With r²SCAN, we obtain for tetragonal Li2BeGeS4 (I-42m) a unit-cell volume of 290.1 Å³ and a number of formula units Z of 2. Calculations on SrWS4 (I41/a) with HSE06 yield a unit cell volume of 639.0 Å³ and a number of atoms in the cell of 24. With optPBE-vdW, we obtain for tetragonal LaPt4 (I4/mmm) a unit cell volume of 198.0 Å³, a number of formula units Z of 2 and a volume per atom of 19.80 Å³. With r²SCAN, we obtain for fluorite-type CoSi2 a cell volume of 150.0 Å³, a number of atoms in the cell of 12 and a volume per atom of 12.50 Å³. With PBEsol, we obtain for monoclinic ZnCu3Sn3SiP8 (C2) a volume of the unit cell (32 atoms) of 647.1 Å³. Calculations on rhombohedral Sn3SeS5 (R3) with r²SCAN+D3(BJ) yield a unit cell volume (hexagonal axes) of 637.0 Å³ and a number of atoms in the cell of 27. With r²SCAN, we obtain for tetragonal NbW4Ir5 (P4/mmm) a cell volume (Z = 1) of 150.7 Å³ and a volume per atom of 15.07 Å³. With PBEsol, we obtain for orthorhombic ordered CsBr0.75I0.25 (Cmmm) a cell volume V (16 atoms) of 781.2 Å³. Calculations on cubic Cu (Fm-3m) with PBE yield a unit-cell volume (4 atoms) of 48.36 Å³. Calculations on orthorhombic CdTe (Pbca) with r²SCAN yield a cell volume (Z = 16) of 1152 Å³ and a volume per atom of 36.00 Å³. Calculations on rhombohedral TiRh (R-3m) with revPBE yield a cell volume (hexagonal axes, 6 atoms) of 94.06 Å³. With r²SCAN, we obtain for hexagonal Cs3Rb2AgP2 (P63/mmc) a unit cell volume of 634.4 Å³, a number of formula units Z of 2 and a volume per atom of 39.65 Å³.